{"formula": "W2RhPt", "sg": "Pmm2", "xc": "DFT (r2SCAN)", "⟨ε_2^inter⟩ (800–2500 nm)": 35}
{"formula": "CaRuO3", "sg": "R-3c", "xc": "DFT (r2SCAN)", "⟨ε_2^inter⟩ (800–2500 nm)": 4.5}
{"formula": "V2CrPtN", "sg": "P4/mmm", "xc": "DFT (r2SCAN)", "⟨ε_2^inter⟩ (800–2500 nm)": 35}
{"formula": "Co2RhSi2", "sg": "P4/mbm", "xc": "DFT (r2SCAN)", "⟨ε_2^inter⟩ (800–2500 nm)": 29}
{"formula": "ScMg5Pd6", "sg": "P2/m", "xc": "DFT (r2SCAN)", "⟨ε_2^inter⟩ (800–2500 nm)": 27}
{"formula": "Tb2MgGe2", "sg": "P4/mbm", "xc": "DFT (r2SCAN)", "⟨ε_2^inter⟩ (800–2500 nm)": 16}
{"formula": "V2Co2Ir2ZnAl", "sg": "P-4m2", "xc": "DFT (r2SCAN)", "⟨ε_2^inter⟩ (800–2500 nm)": 27}
{"formula": "Zr6CoSb2", "sg": "P-62m", "xc": "DFT (r2SCAN)", "⟨ε_2^inter⟩ (800–2500 nm)": 34}
{"formula": "Ti2IrPtCu2In2", "sg": "P-4m2", "xc": "DFT (r2SCAN)", "⟨ε_2^inter⟩ (800–2500 nm)": 18}
{"formula": "Ti2Ir", "sg": "Cmcm", "xc": "DFT (r2SCAN)", "⟨ε_2^inter⟩ (800–2500 nm)": 40}
{"formula": "BaNi12P6", "sg": "R-3m", "xc": "DFT (r2SCAN)", "⟨ε_2^inter⟩ (800–2500 nm)": 37}
{"formula": "Ba2Ga3Bi2", "sg": "C2/m", "xc": "r²SCAN+rVV10", "⟨ε_2^inter⟩ (800–2500 nm)": 16}
{"formula": "CaFeBN", "sg": "P4/nmm", "xc": "DFT (r2SCAN)", "⟨ε_2^inter⟩ (800–2500 nm)": 16}
{"formula": "YHgTl", "sg": "P-3m1", "xc": "DFT (r2SCAN)", "⟨ε_2^inter⟩ (800–2500 nm)": 30}
{"formula": "Y4PtTe3", "sg": "Cmmm", "xc": "r²SCAN+rVV10", "⟨ε_2^inter⟩ (800–2500 nm)": 15}
{"formula": "NbAlB4", "sg": "Immm", "xc": "DFT (r2SCAN)", "⟨ε_2^inter⟩ (800–2500 nm)": 27}
{"formula": "Ti2NbRh3", "sg": "P4/mmm", "xc": "DFT (r2SCAN)", "⟨ε_2^inter⟩ (800–2500 nm)": 49}
{"formula": "ZrWB2", "sg": "Amm2", "xc": "DFT (r2SCAN)", "⟨ε_2^inter⟩ (800–2500 nm)": 40}
{"formula": "BaPt6B2", "sg": "P6/mmm", "xc": "DFT (r2SCAN)", "⟨ε_2^inter⟩ (800–2500 nm)": 29}
{"formula": "Mg2Au5Al", "sg": "Pbam", "xc": "DFT (r2SCAN)", "⟨ε_2^inter⟩ (800–2500 nm)": 44}
{"formula": "Ba3InAlSi2", "sg": "Imm2", "xc": "DFT (r2SCAN)", "⟨ε_2^inter⟩ (800–2500 nm)": 9.5}
{"formula": "Sc3Ni2Si4", "sg": "C2/m", "xc": "DFT (r2SCAN)", "⟨ε_2^inter⟩ (800–2500 nm)": 28}
{"formula": "PdAu5Zn6", "sg": "Cmmm", "xc": "DFT (r2SCAN)", "⟨ε_2^inter⟩ (800–2500 nm)": 14}
{"formula": "LuPtGe", "sg": "Pnma", "xc": "DFT (r2SCAN)", "⟨ε_2^inter⟩ (800–2500 nm)": 20}